DFT results

Zr₃RuS₆ (#148)
functional: HSE06
computed VBM–CBM gap: 0.00 eV

LiCuUS₃ (#63)
functional: HSE06
computed VBM–CBM gap: 2.13 eV